Calculated properties

DFT (r2SCAN) predicts that CsMg2P2Rb [P4mm] has a cell volume V of 168.4 Å³, a number of formula units Z of 1 and a volume per atom of 28.06 Å³.
DFT (r2SCAN) gives Ba4Nb3O12 [P6_3mc] a volume of the unit cell of 565.8 Å³ and a number of formula units Z of 2.
DFT (r2SCAN) gives Au4AlGa [Pmc21] a unit cell volume of 203.5 Å³ and a number of atoms in the cell of 12.
DFT (PBEsol) predicts that FeRh4 [R-3m] has a cell volume (hexagonal axes) of 196.9 Å³, a number of formula units Z of 3 and a volume per atom of 13.13 Å³.
DFT (r2SCAN) gives RhPd3Pt2 [P4/mmm] a volume of the unit cell of 89.52 Å³ and a number of atoms in the cell of 6.
SevenNet-0 (machine-learned potential) predicts that O8RuSb2Ti [Amm2] has a unit cell volume of 314.2 Å³ and a number of atoms in the cell of 24.
r2SCAN+rVV10 predicts that Na2SbSe3Tl [P2_13] has a cell volume of 782.6 Å³ and a number of formula units Z of 4.
hybrid DFT (HSE06) predicts that Cu2Ge3 [P6_3/mmc] has a volume of the unit cell of 165.0 Å³ and a number of atoms in the cell of 10.
r2SCAN-L predicts that HfO4Zr [Cmmm] has a unit cell volume (12 atoms) of 152.2 Å³ and a volume per atom of 12.68 Å³.
DFT (PBEsol) gives BaCa2O8Sr [C2/m] a volume of the conventional unit cell of 334.6 Å³ and a number of formula units Z of 2.
rVV10 gives C26H12S8 [P-1] a cell volume (Z = 2) of 1156 Å³ and a volume per atom of 12.56 Å³.
DFT (PBEsol) gives Pb4Se3Te [Pm-3m] a volume of the conventional unit cell (8 atoms) of 238.3 Å³.